{"compound": "Ba3FeSbO7", "space_group": "I4mm, no. 107", "system": "transition: Néel", "method": "HSE06 fit to orders", "mean-field Néel temperature T_N from HSE06 energy mapping [K]": 562, "Weiss temperature θ from exchange constants fitted to HSE06 spin-configuration energies [K]": -607, "HSE06 spin-wave bandwidth from exchange constants fitted to magnetic orderings [meV]": 58, "magnon speed from a fit to HSE06 energies of magnetic configurations [km s⁻¹]": 25.2}